* In2SbN (P-4m2): PET-OMAD-S (machine-learned potential) (remark: doubtful: the cell and its end members may not have kept one structure) mixing energy relative to InSb and InN in the F-43m structure 274.5 meV per atom